Calculations on mercury(I) tungstate in C2/c, No. 15 (gap: G0W0, wavelength: 589, thickness: 500) with r²SCAN with independent particles and G0W0's gap, where absorption reaches 1 per μm (remark: by direct transitions alone, 0.16 eV above the indirect gap) yield a photon energy at which absorption reaches 1 per μm of 3.59 eV.